Calculated properties

Compound, Space group, System, Theory, Remark, Result
ThCl₄ (thorium chloride), #141, "Cl vacancy (V_Cl), at the chemical potential limit most favorable to the defect", r2SCAN+rVV10 with HSE06 band edges, further charges may be stable, formation energy in the +1 charge state with the Fermi level at the valence band maximum -3.19 eV; formation energy in the 0 charge state with the Fermi level at the valence band maximum 0.89 eV
C₁₂H₁₂CaN₂O₈, #14, "O vacancy (V_O), Wyckoff 4e, x = 0.46, y = 0.58, z = 0.28, equilibrated with the competing phases the compound would decompose into", r2SCAN+rVV10 with HSE06 band edges, "Its formation energy is below zero at every Fermi level, so either the crystal takes up this defect in bulk, or a competing phase that would limit it isn't listed", formation energy in the 0 charge state with the Fermi level at the valence band maximum -1.53 eV
SrMg₂As₂, #164, "native As interstitial (Asᵢ), at the chemical potential limit most favorable to the defect", r2SCAN+rVV10 with HSE06 band edges, further charges may be stable, formation energy in the -3 charge state with the Fermi level at the valence band maximum 8.23 eV
ScSb3Te6, R-3m, "interstitial H, in the growth that favours it most", r2SCAN+rVV10 with HSE06 band edges, -, formation energy in the +1 charge state with the Fermi level at the valence band maximum 1.05 eV; formation energy in the -1 charge state with the Fermi level at the valence band maximum 2.36 eV
Li5TaO5, C2/m, "O vacancy, site 4i at 0.16 0 0.82, in the growth that favours it most", r2SCAN with HSE06 band edges, -, formation energy in the +2 charge state with the Fermi level at the valence band maximum -6.42 eV; formation energy in the +1 charge state with the Fermi level at the valence band maximum -2.67 eV; formation energy in the 0 charge state with the Fermi level at the valence band maximum 1.81 eV; formation energy in the -1 charge state with the Fermi level at the valence band maximum 6.76 eV; formation energy in the -2 charge state with the Fermi level at the valence band maximum 12.84 eV
Ti₂O(PO₄)₂, #2, "Al atom occupying a Ti lattice site (Al_Ti), Wyckoff 2i, x = 0.14, y = 0.38, z = 0.31, growth conditions giving the defect its lowest formation energy", r2SCAN with HSE06 band edges, further charges may be stable, formation energy in the +1 charge state with the Fermi level at the valence band maximum 1.63 eV; formation energy in the -1 charge state with the Fermi level at the valence band maximum 2.94 eV
FeSbSe, P21/c, "S on Se's site, in the growth that favours it most", r2SCAN with HSE06 band edges, -, formation energy in the 0 charge state with the Fermi level at the valence band maximum 0.03 eV
Sr3Sc2O6, I4/mmm, "F on O's site, site 8g at 0 0.5 0.08, in the growth that favours it most", r2SCAN with HSE06 band edges, further charges may be stable, formation energy in the +1 charge state with the Fermi level at the valence band maximum -3.14 eV
C40 tungsten silicide, -, "In atom occupying a Si lattice site (In_Si), at the chemical potential limit most favorable to the defect", r2SCAN with HSE06 band edges, -, formation energy in the 0 charge state with the Fermi level at the valence band maximum 1.85 eV; formation energy in the -1 charge state with the Fermi level at the valence band maximum 1.86 eV
Zn₄(P₂S₆)₃, #12, "S vacancy (V_S), Wyckoff 4i, x = 0.4, y = 0, z = 0.12, growth conditions giving the defect its lowest formation energy", r2SCAN+rVV10 with HSE06 band edges, "further charges may be stable; From another starting structure this defect rearranged the whole cell, so a lower form exists, its energies are upper limits, and its levels may be wrong", formation energy in the 0 charge state with the Fermi level at the valence band maximum 1.14 eV; formation energy in the -1 charge state with the Fermi level at the valence band maximum 3.33 eV; formation energy in the -2 charge state with the Fermi level at the valence band maximum 5.55 eV
Mg₂ZnSe₂S, #36, "Mg-on-Zn antisite defect (Mg_Zn), at the chemical potential limit most favorable to the defect", r2SCAN with HSE06 band edges, -, formation energy in the +1 charge state with the Fermi level at the valence band maximum -0.18 eV; formation energy in the 0 charge state with the Fermi level at the valence band maximum -0.10 eV
half-Heusler ScNiBi, -, "O atom occupying a Bi lattice site (O_Bi), at the chemical potential limit most favorable to the defect", r2SCAN with HSE06 band edges, further charges may be stable, formation energy in the -2 charge state with the Fermi level at the valence band maximum 4.92 eV; formation energy in the -3 charge state with the Fermi level at the valence band maximum 5.10 eV
Na₂Ga₂GeO₆, #12, "Ga-on-Na antisite defect (Ga_Na), at the chemical potential limit most favorable to the defect", r2SCAN with HSE06 band edges, further charges may be stable, formation energy in the +2 charge state with the Fermi level at the valence band maximum -3.93 eV; formation energy in the 0 charge state with the Fermi level at the valence band maximum 2.83 eV
BaMg2Bi2, P-3m1, "Bi vacancy, in the growth that favours it most", r2SCAN+rVV10 with HSE06 band edges, further charges may be stable, formation energy in the +2 charge state with the Fermi level at the valence band maximum 1.09 eV; formation energy in the +1 charge state with the Fermi level at the valence band maximum 1.07 eV; formation energy in the 0 charge state with the Fermi level at the valence band maximum 2.19 eV
4H-AlN, P63mc, "Si on N's site, site 2a at 0 0 0.31, in the growth that favours it most", r2SCAN with HSE06 band edges, further charges may be stable, formation energy in the +3 charge state with the Fermi level at the valence band maximum 0.46 eV; formation energy in the +2 charge state with the Fermi level at the valence band maximum 1.81 eV; formation energy in the +1 charge state with the Fermi level at the valence band maximum 3.85 eV; formation energy in the 0 charge state with the Fermi level at the valence band maximum 5.90 eV; formation energy in the -1 charge state with the Fermi level at the valence band maximum 9.06 eV
Ca₅SeS₄, #12, "Mn atom occupying a Ca lattice site (Mn_Ca), Wyckoff 4i, x = 0.4, y = 0, z = 0.6, growth conditions giving the defect its lowest formation energy", r2SCAN with HSE06 band edges, -, formation energy in the -1 charge state with the Fermi level at the valence band maximum 3.89 eV